strained cells' stresses (r2SCAN) run on ZrNF (space group P21/c) finished: longitudinal elastic constant supplied to AMSET = 249 GPa
strained cells' stresses (r2SCAN+rVV10) run on Rb6AlSb3 (space group P21/m), temperature: 300, carriers: electrons, doping: 19 finished: longitudinal elastic constant supplied to AMSET = 27 GPa